Calculated properties

We ran r2SCAN+rVV10 on an AgCuZnSiTe4(001) slab (space group I-4) (terminated by Ag (out of AgCu) over 2 Te, from the bulk band edges) and found that its surface EA is 3.95 eV.
When the (112) surface of tetragonal double perovskite Sr2CdWO6 (space group I4/m) (ending in 2 O over O, from the bulk band edges) is calculated with hybrid DFT (HSE06), the surface EA is 2.48 eV.
We ran r2SCAN+rVV10 on the (010) surface of Zn3Te2Se (space group Cc) (ending in Zn2TeSe over Zn2TeSe, from the bulk band edges) and found that its surface EA is 3.79 eV.
We ran hybrid DFT (HSE06) on Te substituting for I in a sheet of AcFI2 (1 in 18) and found that its EA is 5.52 eV.
When a BaGa2O3S(110) slab (space group Imm2) (terminated by S over GaO, from the bulk band edges) is calculated with hybrid DFT (HSE06), the surface EA is 3.08 eV.
We ran hybrid DFT (HSE06) on the (001) surface of Sr2CaTeO6 (space group P21/c) (ending in 2 O over CaTe, from the bulk band edges) and found that its surface EA is 1.28 eV.
We ran DFT (r2SCAN) on the (021) surface of MgZn7O8 (space group Cm) (ending in Zn4O4 over MgZn3O4, from the bulk band edges) and found that its surface EA is 4.72 eV.
We ran hybrid DFT (HSE06) on a MnTiF6(100) slab (space group Fm-3m) (terminated by F over MnTiF4, from the bulk band edges) and found that its surface EA is 4.48 eV.
When the (10-10) surface of alpha-B2O3 (space group P3121) (ending in B over O (out of BO2) and O, from the bulk band edges) is calculated with hybrid DFT (HSE06), the surface EA is 1.22 eV.
We ran r2SCAN+D3(BJ) on an atomically thin sheet of Mo2SSe2Te (space group Cm) (3 layers) (remark: doubtful) and found that its surface EA is 3.67 eV.
We ran DFT (r2SCAN) on a Cd2GeP4(101) slab (space group Pnma) (terminated by 2 Cd over P, from the bulk band edges) and found that its surface EA is 3.89 eV.
We ran r2SCAN+rVV10 on a C9H10AgNO2(011) slab (space group P21) (terminated by H over H, a half-occupied layer of H and C2H, from the bulk band edges) and found that its surface EA is 1.72 eV.